According to DFT (PBE), Ru2CrSi (space group Fm-3m) has a formation energy per atom of -0.4 eV/atom.